{"compound": "cubic BaZrO3", "space_group": "#221", "method": "DFT (r2SCAN)", "conventional cell volume (Z = 1) [Å³]": 74.36}
{"compound": "hexagonal La2Pt8NiPd", "space_group": "#187", "method": "DFT (r2SCAN)", "conventional cell volume [Å³]": 218.3, "number of atoms in the cell": 12}